Simulation summary

Within DFT (r2SCAN), cubic Zr3Rh4Al8 (#225) is found to have a Rh–Al nearest-neighbor distance of 2.53 Å and a Zr–Rh nearest-neighbor distance of 2.58 Å.
Within r2SCAN+U, monoclinic CuFe2O2(PO4)2 (#14) is found to have a P–O nearest-neighbor distance of 1.52 Å, a Cu–O nearest-neighbor distance of 1.82 Å and a Fe–O nearest-neighbor distance of 1.91 Å.
LiCa2AuN2 (P42/mnm) was studied in DFT (r2SCAN), where its Li–N nearest-neighbor distance equals 1.81 Å, its Au–N nearest-neighbor distance equals 2.04 Å and its Ca–N nearest-neighbor distance equals 2.53 Å.
tetragonal BaZr2As2O (#123) was studied in DFT (r2SCAN), where its Zr–O nearest-neighbor distance equals 2.15 Å, its Zr–As nearest-neighbor distance equals 2.85 Å and its Ba–As nearest-neighbor distance equals 3.57 Å.
Within DFT (r2SCAN), tetragonal TaNiIrAl (#119) is found to have a Ni–Al nearest-neighbor distance of 2.66 Å, a Ta–Ir nearest-neighbor distance of 2.66 Å and a Ta–Ni nearest-neighbor distance of 2.66 Å.
Rb2CdSiO4 (C2221) was studied in DFT (r2SCAN), where its Si–O nearest-neighbor distance equals 1.63 Å, its Cd–O nearest-neighbor distance equals 2.17 Å and its Rb–O nearest-neighbor distance equals 2.82 Å.
Within DFT (r2SCAN), tetragonal Ti3Zn2In (#123) is found to have a Ti–Zn nearest-neighbor distance of 2.76 Å and a shortest In–In bond length of 2.88 Å.
Within DFT (r2SCAN), orthorhombic Sc2Zn4Al3 (#64) is found to have a Zn–Al nearest-neighbor distance of 2.51 Å and a Sc–Zn nearest-neighbor distance of 2.96 Å.
monoclinic Ba4YIr3O12 (#12) was studied in DFT (r2SCAN), where its Ir–O nearest-neighbor distance equals 1.92 Å, its Y–O nearest-neighbor distance equals 2.20 Å and its Ba–O nearest-neighbor distance equals 2.83 Å.
orthorhombic Ca4PdGa3 (#25) was studied in DFT (r2SCAN), where its Pd–Ga nearest-neighbor distance equals 2.52 Å, its shortest Ga–Ga bond length equals 2.65 Å, its Ca–Pd nearest-neighbor distance equals 3.05 Å and its Ca–Ga nearest-neighbor distance equals 3.09 Å.
Within r2SCAN+rVV10, Se (Cc) is found to have a shortest Se–Se bond length of 2.29 Å.
Within r2SCAN+rVV10, triclinic C8H12CdCl2N6O6 (#2) is found to have an O–H nearest-neighbor distance of 0.97 Å, a N–H nearest-neighbor distance of 1.01 Å, a C–H nearest-neighbor distance of 1.08 Å, a C–O nearest-neighbor distance of 1.23 Å, an O–N nearest-neighbor distance of 1.23 Å and a C–N nearest-neighbor distance of 1.31 Å.